Simulation summary

We ran DFT-PBEsol on Ga1 Mg2 Pd2 (Immm, no. 71) and found that its cell volume is 171.7 Å³ and its number of formula units Z is 2.